Q: What does PET-OMat-S (machine-learned potential) give for Sc3PtGaAl2SnGe in Ima2, #46?
A: The cell volume V (Z = 4) is 682.9 Å³.

Task: estimate the r2SCAN meta-GGA result for PaPd6Cu in P4/mmm, #123.
Answer: volume of the conventional unit cell 126.5 Å³ and number of atoms in the cell 8

Task: estimate the r2SCAN meta-GGA result for BaC2O4F2 in Ccce, #68.
Answer: cell volume V (Z = 4) 488.2 Å³

Q: What does r2SCAN+D3(BJ) give for Y4InSe2S in I4/mmm, #139?
A: The volume of the conventional unit cell (Z = 2) is 391.0 Å³.

Q: What does DFT-LDA give for CsKGe2F6 in Pm, #6?
A: The unit cell volume is 178.9 Å³ and the number of atoms in the cell is 10.

Task: estimate the PET-MAD-S 1.6 (machine-learned potential) result for W3MoO12 in I4mm, #107.
Answer: unit cell volume 447.6 Å³ and number of formula units Z 2

Task: estimate the PBEsol+D3(BJ) result for ordered K2Te0.75Se0.25 in Pm-3m, #221.
Answer: unit cell volume (12 atoms) 472.3 Å³

Task: estimate the HSE06 hybrid DFT result for Ba2OsH6 in Fm-3m, #225.
Answer: cell volume V (Z = 4) 519.2 Å³